Calculated properties

Task: estimate the r²SCAN result for Ni₅ZrP₂ [No. 71].
Answer: elastic constant (C44) 52.1 GPa, elastic constant (C55) 97.5 GPa and elastic constant (C66) 79.0 GPa

Task: estimate the r²SCAN+rVV10 result for Li2AgSbBr6 [R3].
Answer: energy of formation -1.0 eV per atom

Task: estimate the r²SCAN result for Y4LuP5 [I4/m] (+1% biaxial strain in the (001) plane).
Answer: lattice constant a 9.026 Å, lattice constant c 5.636 Å, density 4.958 g/cm³, mean distance to the nearest neighbour 2.818 Å, shortest distance from P to its first shell of neighbours 2.818 Å and longest distance from P to its first shell of neighbours 2.880 Å

Task: estimate the r²SCAN+rVV10 shifted to the HSE06 gap result for NpPbAg₂Br₈ [No. 2].
Answer: refractive index at 589 nm (at 30° from b) 2.13, refractive index at 589 nm (at 19° from c) 2.25 and refractive index at 589 nm (at 39° from a) 2.41

Task: estimate the r²SCAN result for Al₂ZnCu₃ [No. 74].
Answer: nearest neighbours (Cu–Al) 2.54 Å and nearest neighbours (Cu–Zn) 2.55 Å

Q: What does r²SCAN give for ordered Hf₁.₅Zr₀.₅Pt [No. 99]?
A: The electrons per atom (filled shells, Hf 5d) is 3.0, the band centre from the Fermi level (filled shells, Hf 5d) is -2.16 eV, the electrons per atom (filled shells, Zr 4d) is 3.1, the band centre from the Fermi level (filled shells, Zr 4d) is -1.95 eV, the electrons per atom (filled shells, Pt 5d) is 8.9 and the band centre from the Fermi level (filled shells, Pt 5d) is -4.11 eV.

Task: estimate the r²SCAN result for CdFrCl₃ [No. 221] (+0.75% shear strain between [110] and [001]).
Answer: static permittivity 10

Task: estimate the r²SCAN+rVV10 result for HgIn2ZrBr6 [R3].
Answer: mean Bader charge (Hg) 0.02 e, mean Bader charge (In) 0.77 e, mean Bader charge (Zr) 2.25 e and mean Bader charge (Br) -0.63 e

Task: estimate the GGA-PBEsol result for In₂Mg [No. 65].
Answer: energy of formation 0.0 eV per atom

Q: What does r²SCAN give for GaMoTa [No. 107]?
A: The interband ε2 (3 eV) is 22 and the interband ε2 (5 eV) is 14.

Q: What does HSE give for RhAu₂Fe [No. 119] (at 4 GPa) (remark: without LO-TO splitting)?
A: The top optical phonon is 192 cm⁻¹.

Task: estimate the r²SCAN+U result for Ni2MnGeO6 [R3] (at 300 K).
Answer: cubic forces at classical thermal displacements percent of harmonic 14, four phonon percent of heat carrying phonons scattering 2 and tunnelling percent of conductivity 2